Calculated properties

* non-crystalline (HfO2)0.87(Ta2O5)0.096(Al2O3)0.034: r2SCAN+rVV10 (remark: a learned potential made the glass) vibrational entropy at 300 K 2.39 k_B per atom, energy of zero-point motion 69.8 meV per atom
* non-crystalline (ZnO)0.708(Al2O3)0.124(WO3)0.112(MgO)0.056: r2SCAN+rVV10 (remark: a learned potential made the glass) vibrational entropy at 300 K 2.48 k_B per atom, energy of zero-point motion 69.0 meV per atom
* non-crystalline Si0.35Al0.26Mg0.23B0.16O0.669N0.594: r2SCAN+rVV10 (remark: a learned potential made the glass) vibrational entropy at 300 K 1.50 k_B per atom, energy of zero-point motion 102 meV per atom
* amorphous Ni56Co29Si15: r²SCAN (remark: a learned potential made the glass; some cells are partly ordered) vibrational entropy at 300 K 3.45 k_B per atom, energy of zero-point motion 39.4 meV per atom
* non-crystalline Ge33Te45Se22: r2SCAN+rVV10 (remark: a learned potential made the glass) vibrational entropy at 300 K 5.38 k_B per atom, energy of zero-point motion 22.9 meV per atom
* non-crystalline (ZnO)0.56(GeO2)0.3(SnO2)0.14: r2SCAN+rVV10 (remark: a learned potential made the glass) vibrational entropy at 300 K 2.55 k_B per atom, energy of zero-point motion 67.2 meV per atom
* non-crystalline Hf0.5La0.39Al0.11O1.43N0.214: r2SCAN+rVV10 (remark: a learned potential made the glass) vibrational entropy at 300 K 2.68 k_B per atom, energy of zero-point motion 62.7 meV per atom
* non-crystalline (SiO2)0.742(CaO)0.165(P2O5)0.031(TiO2)0.062: r2SCAN+rVV10 (remark: a learned potential made the glass) vibrational entropy at 300 K 1.84 k_B per atom, energy of zero-point motion 97.6 meV per atom
* non-crystalline (ZnO)0.83(In2O3)0.17: r2SCAN+rVV10 (remark: a learned potential made the glass) vibrational entropy at 300 K 2.81 k_B per atom, energy of zero-point motion 57.6 meV per atom
* a-Ni44Ti27Al19P10: r²SCAN (remark: a learned potential made the glass; some cells are partly ordered) vibrational entropy at 300 K 3.32 k_B per atom, energy of zero-point motion 41.4 meV per atom
* non-crystalline (Ta2O5)0.63(Ga2O3)0.37: r2SCAN+rVV10 (remark: a learned potential made the glass) vibrational entropy at 300 K 2.42 k_B per atom, energy of zero-point motion 72.1 meV per atom
* amorphous Si60Y40 oxide: r2SCAN+rVV10 (remark: a learned potential made the glass) vibrational entropy at 300 K 2.02 k_B per atom, energy of zero-point motion 88.1 meV per atom
* amorphous Zr77Al12Ti11 oxide: r2SCAN+rVV10 (remark: a learned potential made the glass) vibrational entropy at 300 K 2.16 k_B per atom, energy of zero-point motion 71.3 meV per atom
* a-Ni54Ti27Zr19: r²SCAN (remark: a learned potential made the glass) vibrational entropy at 300 K 3.91 k_B per atom, energy of zero-point motion 32.6 meV per atom
* amorphous Ti62Hf24Lu14 oxide: r2SCAN+rVV10 (remark: a learned potential made the glass) vibrational entropy at 300 K 2.21 k_B per atom, energy of zero-point motion 71.5 meV per atom
* non-crystalline (SiO2)0.392(B2O3)0.182(Al2O3)0.169(GeO2)0.257: r2SCAN+rVV10 (remark: a learned potential made the glass) vibrational entropy at 300 K 1.82 k_B per atom, energy of zero-point motion 102 meV per atom
* non-crystalline Hf0.8Zr0.2O0.8N0.8: r2SCAN+rVV10 (remark: a learned potential made the glass) vibrational entropy at 300 K 2.49 k_B per atom, energy of zero-point motion 67.5 meV per atom
* amorphous La₃₁.₆Mg₁₀.₅O₅₇.₉: r2SCAN+rVV10 (remark: a learned potential made the glass) vibrational entropy at 300 K 3.01 k_B per atom, energy of zero-point motion 52.0 meV per atom
* amorphous Zn73Hf20Ga7 oxide: r2SCAN+rVV10 (remark: a learned potential made the glass) vibrational entropy at 300 K 2.79 k_B per atom, energy of zero-point motion 60.3 meV per atom